Simulation summary

Calculations on Ba4AgSb3O12 (space group Im-3m) with r²SCAN yield a shear modulus of 64.4 GPa, a Young's modulus of 166 GPa, a Poisson ratio of 0.29, a density of 6.90 g/cm³, a hydrostatic bulk modulus of 129 GPa and a universal anisotropy index of 0.03.
Calculations on HfFeAlH (space group C2/m) with r²SCAN yield a shear modulus of 96 GPa and a Young's modulus of 232 GPa.